Simulation summary

the Cd0.25Mg0.75S0.625Se0.375/Ga0.5In0.5As heterojunction grown on InP(110) was studied in HSE06 + SOC, where its hole barrier from the first layer into the second equals -1.771 eV, its calculated first layer's gap equals 3.076 eV and its calculated second layer's gap equals 0.644 eV.
Within HSE06 + SOC, the ZnTe0.3125Se0.6875/Ga0.375In0.625P heterojunction grown on Ga0.375In0.625P(110) is found to have a hole barrier from the first layer into the second of 0.0289 eV, a calculated first layer's gap of 1.88 eV and a calculated second layer's gap of 1.72 eV.
the K0.5Ag0.5Nb0.75Sb0.25O3/KSb0.75Nb0.25O3 heterojunction grown on KTaO3(001) was studied in a dielectric-dependent hybrid + SOC, where its hole barrier from the first layer into the second equals 0.451 eV, its calculated first layer's gap equals 2.959 eV and its calculated second layer's gap equals 3.078 eV.
Within a dielectric-dependent hybrid + SOC, BiScO3/KTaO3 on Ba0.5Pb0.5SnO3(001) is found to have a hole barrier from the first layer into the second of 0.402 eV, a calculated first layer's gap of 3.432 eV and a calculated second layer's gap of 3.540 eV.